- BiGaIn2S6 (P2_1/m, monoclinic), Mg substitutional on Ga (Mg_{Ga}), at the allowed chemical potentials that minimize its formation energy: r2SCAN+rVV10 with HSE06 band edges E_form (EF at midgap) 0.62 eV
- S4ScY4 (I4/m, tetragonal): DFT-r2SCAN NN Sc–S separation 2.62 Å, NN Y–S separation 2.69 Å